r²SCAN+U predicts that AmMnO₃ (space group Pnma) has a number of electrons in occupied 2p states per O atom of 4.9 and a centre of gravity of the occupied O 2p states with respect to the Fermi energy of -4.24 eV.

r²SCAN+rVV10 predicts that ZnLa₄Se₂S (space group P2/m) has a wavelength of the reflectance dip of 440 nm and a reflectance at the local minimum of the reflection spectrum of 17 %.